First-principles data

According to r2SCAN + spin-orbit coupling, KTl$_{2}$In$_{3}$Br$_{6}$ (C2/m) has an energy separation of the spin-split valence bands of 0.00 meV, a valence-band spin-splitting coefficient α of 0.00 eV Å, an energy separation of the spin-split conduction bands of 0.00 meV and a coefficient α of the linear-in-k spin splitting in the conduction band of 0.00 eV Å.
According to r2SCAN + spin-orbit coupling, Sr$_{3}$AlP$_{3}$ (Pnma) has an energy separation of the spin-split valence bands of 0.00 meV, a valence-band spin-splitting coefficient α of 0.00 eV Å, an energy separation of the spin-split conduction bands of 0.00 meV and a coefficient α of the linear-in-k spin splitting in the conduction band of 0.00 eV Å.